compound; method; remark; result
crystalline W₃MoC₄ on a ZrO₂ substrate, interfacial oxygen 4.5 nm⁻²; DFT-r2SCAN; a learned potential made the glass; separated-electrode WF 6.267 eV
crystalline IrRe on an Al₂O₃ substrate, interfacial oxygen 4.5 nm⁻²; DFT-r2SCAN; a learned potential made the glass; "separated-electrode WF 5.862 eV; ideal work of separation with unrelaxed surfaces 1.782 J/m2"